DFT results

Within r2SCAN+rVV10, Sb₂TeSe₂(0001) on a cuprous oxide (111) substrate is found to have a work of separation of 0.78 J/m² and a shortest distance across of 2.20 Å.
Within r2SCAN+rVV10, Fm-3m Ir(111) on Fm-3m ScN(100) (remark: this method failed a lab check: work of separation) is found to have a work of separation of 2.24 J/m².
Within r2SCAN+rVV10, PZT 50/50 (110) [perovskite (100)] on an IGZO(11-20) substrate is found to have a work of separation of 1.99 J/m², a shortest distance across of 1.93 Å and an interface dipole of -0.22 eV.
Pd₂B(110) on a cubic copper(I) iodide (110) substrate was studied in r2SCAN+rVV10 (remark: this method failed a lab check: work of separation), where its work of separation equals 1.13 J/m².
Within r2SCAN+rVV10, zinc selenide (110) on a scandium(III) selenide (001) substrate is found to have a work of separation of 1.00 J/m², a shortest distance across of 2.43 Å and an interface dipole of 0.329 eV.
a cobalt(0001)/tetragonal zirconia-type hafnium oxide (001) stack was studied in r2SCAN+rVV10 (remark: this method failed a lab check: a work of adhesion's change between two substrates), where its work of separation equals 1.32 J/m², its work of adhesion (at most twice the metal's surface energy) equals 1.32 J/m² and its contact angle equals 119 degrees.
ruthenium diphosphide (010) on a tungsten diselenide (0001) substrate was studied in r2SCAN+rVV10, where its work of separation equals 0.391 J/m², its shortest distance across equals 3.32 Å and its interface dipole equals 0.227 eV.
titanium digermanide (001) on a LaPt₂(111) substrate was studied in r2SCAN+rVV10, where its work of separation equals 2.76 J/m², its shortest distance across equals 2.45 Å and its contact potential equals 0.516 eV.
tetragonal zirconia(100) on a lead selenide (110) substrate was studied in r2SCAN+rVV10, where its work of separation equals 0.812 J/m², its shortest distance across equals 2.36 Å and its interface dipole equals -0.953 eV.
Within r2SCAN+rVV10, F-43m CdTe(110) on P63/mmc GaSe(0001) is found to have a work of separation of 0.171 J/m², a shortest distance across of 3.76 Å and an interface dipole of 0.0531 eV.
Within r2SCAN+rVV10, beryllium oxide (10-10) on a LiRhO₂(0001) substrate is found to have a work of separation of 0.845 J/m², a shortest distance across of 1.89 Å and an interface dipole of 0.527 eV.
I4/m Ti4O5(001) on Im-3m Mo(100) was studied in r2SCAN+rVV10, where its work of separation equals 3.46 J/m² and its shortest distance across equals 2.18 Å.
Within r2SCAN+rVV10, diplatinum silicide (100) on a SrNb₄O₆(001) substrate is found to have a work of separation of 1.59 J/m², a shortest distance across of 3.14 Å and a contact potential of 4.35 eV.
Within r2SCAN+rVV10, Fm-3m Li2S(110) on Pa-3 PtP2(110) is found to have a work of separation of 1.16 J/m², a shortest distance across of 2.43 Å and an interface dipole of -1.37 eV.
Within r2SCAN+rVV10, ruthenium monosilicide (110) on a boron arsenide (110) substrate is found to have a work of separation of 2.55 J/m², a shortest distance across of 2.00 Å and an interface dipole of 0.437 eV.
Within r2SCAN+rVV10, Ba₂HfS₄(001) on a SiC₂N₄(100) substrate is found to have a work of separation of 0.264 J/m² and a shortest distance across of 2.84 Å.
a CuPd(110)/lanthanum aluminate (11−20) stack was studied in r2SCAN+rVV10 (remark: this method failed a lab check: a work of adhesion's change between two substrates), where its work of separation equals 1.41 J/m², its work of adhesion (at most twice the metal's surface energy) equals 1.41 J/m² and its contact angle equals 106 degrees.
Within r2SCAN+rVV10, monoclinic alumina(100) on a BST50(110) [perovskite (100)] substrate is found to have a work of separation of 1.90 J/m², a shortest distance across of 1.97 Å and an interface dipole of 0.652 eV.
Within r2SCAN+rVV10, P4/nmm Bi2OS2(001) on F-43m InSb(110) is found to have a work of separation of 0.26 J/m², a shortest distance across of 3.56 Å and an interface dipole of 0.14 eV.
Within r2SCAN+rVV10, cubic zinc sulfide (100) on a CZTS(001) substrate, fit 2 is found to have a work of separation of 1.63 J/m² and a shortest distance across of 2.24 Å.
ScPt(111) on a Ta₂AlC(0001) substrate was studied in r2SCAN+rVV10, where its work of separation equals 3.90 J/m², its shortest distance across equals 2.59 Å and its contact potential equals -0.802 eV.
lanthanum oxyorthosilicate (10-1) on a silicon(100) substrate was studied in r2SCAN+rVV10, where its work of separation equals 1.07 J/m², its shortest distance across equals 1.72 Å and its interface dipole equals -1.73 eV.
PrHg(100) on a tetragonal germanium dioxide (100) substrate was studied in r2SCAN+rVV10 (remark: this method failed a lab check: work of separation), where its work of separation equals 3.37 J/m².
aluminum arsenide (110) on a monoclinic gallium oxide (100) substrate was studied in r2SCAN+rVV10, where its work of separation equals 0.83 J/m², its shortest distance across equals 1.82 Å and its interface dipole equals 0.58 eV.